First-principles data

Task: estimate the DFT-LDA result for In2AlN3 in No. 164.
Answer: volume of the conventional unit cell 64.98 Å³, number of formula units Z 1 and volume per atom 10.83 Å³

Task: estimate the MACE-MPA-0 (machine-learned potential) result for BaMn2NP in No. 63 (remark: not the ground state).
Answer: volume of the conventional unit cell 317.8 Å³ and number of formula units Z 4

Q: What does DFT (PBEsol) give for zircon-type ScPO4 in I41/amd?
A: The volume of the conventional unit cell is 251.0 Å³, the number of formula units Z is 4 and the volume per atom is 10.46 Å³.

Task: estimate the HSE06 hybrid DFT result for Li2BaCaSbAs in C2/m.
Answer: volume of the conventional unit cell 616.6 Å³ and number of atoms in the cell 24

Task: estimate the DFT (PBEsol) result for ScPt2Zn in No. 69 (remark: doubtful: it relaxed to a cell whose proportions differ from the given one's by over 8%).
Answer: volume of the conventional unit cell (Z = 4) 245.2 Å³

Q: What does PET-OMat-S+D3(BJ) (machine-learned potential) give for carbon ditelluride in No. 205?
A: The volume of the conventional unit cell (Z = 4) is 404.2 Å³.

Task: estimate the r2SCAN meta-GGA result for KNa2LiO2 in No. 107.
Answer: volume of the conventional unit cell (12 atoms) 193.0 Å³

Task: estimate the PET-OMAD-S (machine-learned potential) result for InAl3As4 in I-42m.
Answer: volume of the conventional unit cell 385.3 Å³, number of formula units Z 2 and volume per atom 24.08 Å³